## low quartz (SiO2), fluorine interstitial adjacent to a boron-on-silicon substitution (F_i–B_Si)
HSE06 results
remark: B_Si–F_i(0) can rearrange into a lower defect; B_Si–F_i can rearrange into a lower defect; F_i can rearrange into a lower defect
pairing energy (isolated defects minus complex) for neutral pair from neutral constituents: 2.62 eV

## Ca6MoO8 [I4/mmm]
r²SCAN+U results
average molybdenum spin moment with its induced spin polarisation included: 2 μ_B

## TaMoS2Se2, iodine-on-sulfur substitution (I_S) (next to 2 Mo and 1 Ta) in a sheet, 1 out of 12
r²SCAN+SOC results
remark: doubtful
E_vac − EF: 5.60 eV

## Ti4MoCu3 [P4/mmm]
r2SCAN results
density: 6.72 g/cc

## NiAlCrO4 [P4_122]
r²SCAN+U and HSE06 results
remark: signs depend on the cell's orientation
piezoelectric strain constant d14: 0.2 pC/N

## Fe4Co8Ga3Si [R-3m]
r2SCAN results
shear modulus: 110 GPa
elastic modulus: 281 GPa

## zinc-blende InP [F-43m], vacancy of In next to a vacancy of P
HSE06 results
remark: v_In can rearrange into a lower defect
pairing energy (isolated defects minus complex) for Va_In⁻ + Va_P⁺ → (Va_In–Va_P)⁰: 2.38 eV
pairing energy (isolated defects minus complex) for Va_In³⁻ + Va_P⁺ → (Va_In–Va_P)²⁻: 2.04 eV

## Cs3AuO [P6_3/mmc]
r²SCAN+rVV10 results
frequency of the highest phonon mode: 337 cm-1
first moment of the normalized phonon density of states: 90 cm-1
Debye temperature from the mean phonon frequency: 173 K
max. phononic bandgap width: 46 cm-1
zero-point energy (ZPE): 16.8 meV per atom
constant-volume specific heat (Cv, 298 K): 0.198 J/g·K

## Ag$_{2}$GeO$_{3}$ [P2$_{1}$2$_{1}$2$_{1}$], Nd at the Ag position, 4a site (0.09, 0.13, 0.62), in equilibrium with the host's decomposition products
r²SCAN with HSE06 band edges results
remark: further charges may be stable
defect formation energy with EF halfway between the VBM and CBM: 1.97 eV

## BaUBr6 [Cc]
r²SCAN+rVV10 results
principal EFG component Vzz at the Ba site: 4.35 ×10²¹ V/m²
Ba-site field-gradient asymmetry parameter: 0.54
magnitude of the Ba quadrupole coupling constant: 24.8 MHz
highest nuclear quadrupole resonance frequency of barium: 13.0 MHz

## antiperovskite Sr3SnO, -0.8% [001] uniaxial strain
r2SCAN results
lowest zone-centre optic mode frequency (negative when imaginary): 84.31 cm-1

## monoclinic AlNbO4 [C2/m]
r2SCAN results
principal EFG component Vzz at the Al site: -0.48 ×10²¹ V/m²
Al-site field-gradient asymmetry parameter: 0.14
magnitude of the Al quadrupole coupling constant: 1.71 MHz
highest nuclear quadrupole resonance frequency of aluminum: 0.512 MHz
principal EFG component Vzz at the Nb site: 1.89 ×10²¹ V/m²
Nb-site field-gradient asymmetry parameter: 0.73